Calculated properties

Q: What does r2SCAN give for O3TeY3 in No. 148?
A: The electron count per formula unit in the interstitial region is 0.12.

Q: What does r2SCAN give for CaMg4 in No. 71?
A: The electron count per formula unit in the interstitial region is 0.33.

Task: estimate the r2SCAN result for Be8Os3Ta in No. 156.
Answer: electron count per formula unit in the interstitial region 2.01

Q: What does r2SCAN give for HfRuZr in No. 107?
A: The electron count per formula unit in the interstitial region is 0.08.